compound	symmetry	case	theory	remark	result	experimental value
tetragonal N5UZr4	I4/m	-	HSE06	-	computed band-gap energy 0.00 eV	-
amorphous Zr0.6Al0.4O1.8 on 4H-SiC	-	-	r²SCAN with hybrid band edges	a learned potential made the glass; this method failed a lab check: barrier for electrons	conduction band discontinuity (insulator minus the semiconductor) 0.502 eV	-
rhombohedral CuInSe2	R-3m	(0001)-plane biaxial strain: -1.5%	mBEEF	-	computed band-gap energy 0.00 eV	unstrained CuInSe2 (phase not stated): band gap 1.04 eV (bulk material)
orthorhombic AsIn3Se3	Pmn21	-	r²SCAN+rVV10	-	per-atom electron population of the occupied In(5s) states 1.0; normalized first moment of the occupied In 5s projected density of states about the VBM -6.20 eV; per-atom electron population of the occupied In(5p) states 1.6; per-atom electron population of the occupied As(4s) states 1.5; normalized first moment of the occupied As 4s projected density of states about the VBM -10.90 eV; per-atom electron population of the occupied As(4p) states 3.8	-
monoclinic C15H14BrN	Cc	-	r²SCAN+rVV10 shifted to the HSE06 gap	-	static index of refraction (electronic only) 1.85; clamped-ion dielectric permittivity ε(∞) 3.44; index of refraction at 589 nm 1.95; Δn (long-wavelength limit) 0.506; birefringence value (Δn) at λ = 589 nm 0.646; Vd 10	-
FeCoGa	P3m1	-	PBEsol	-	electronic density of states near the Fermi level (within about 0.2 eV) 0.642 states/eV per atom; degree of spin polarisation around EF -19.42 %; maximum atom-resolved spin moment 2.563 μB; E_MCA (positive: easy axis, negative: easy plane) 0.003 meV atom⁻¹; MAE per unit volume (positive for easy-axis anisotropy) 0.046 MJ/m³; orbital part of the moment on the most strongly magnetic element 0.029 μB	-
trigonal O9Sr3Ta2Zn	P-3m1	-	r2SCAN	-	electronic band gap at the r2SCAN level without SOC 3.89 eV	-
NaTl2MoF6	Fm-3m	-	r²SCAN+U	-	band-gap shift per unit pressure 24.0 meV/GPa; computed band gap volume deformation potential -1.20 eV; computed rate of change of the minimum vertical gap with the natural logarithm of volume -1.20 eV; log-log slope of magnetic moment versus volume 0.01; bulk modulus B 49.9 GPa	-
hexagonal CoFeP	P-62m	-	r2SCAN	-	partial DOS of Fe 3d states at EF per eV and Fe atom 0.15; partial DOS of Co 3d states at EF per eV and Co atom 0.25; partial DOS of P 3p states at EF per eV and P atom 0.032	-
LiNbO3-type O3SnZn	R3c	Zn vacancy (V_Zn), in the growth regime where the defect forms most readily	r²SCAN with HSE06 band edges	further charges may be stable	defect formation energy of the +4 charge state for EF at the valence band edge 2.10 eV; defect formation energy of the +3 charge state for EF at the valence band edge 1.86 eV; defect formation energy of the +2 charge state for EF at the valence band edge 2.39 eV; defect formation energy of the +1 charge state for EF at the valence band edge 3.48 eV; defect formation energy of the 0 charge state for EF at the valence band edge 4.52 eV; defect formation energy of the -1 charge state for EF at the valence band edge 5.48 eV	-
tetragonal Ir5ScTi4 (1 1 0)	P4/mmm	thickness t = 8.3 Å	PBEsol	-	vacuum work function 4.35 eV	-
pyrite-type Se2Zn	-	-	r2SCAN	-	band-gap shift per unit pressure 7.6 meV/GPa; computed band gap volume deformation potential -0.51 eV; computed rate of change of the minimum vertical gap with the natural logarithm of volume 3.42 eV; bulk modulus B 66.5 GPa	-